{"compound": "rhombohedral BiSb3", "space_group": "R-3m, no. 166", "method": "r²SCAN+rVV10", "real permittivity ε′ at 633 nm": -2.7, "optical dielectric constant (imaginary part, 633 nm)": 46}
{"compound": "monoclinic Hf2KTe4", "space_group": "C2/m, no. 12", "method": "r²SCAN+rVV10", "real permittivity ε′ at 633 nm": 2.9, "optical dielectric constant (imaginary part, 633 nm)": 4.6}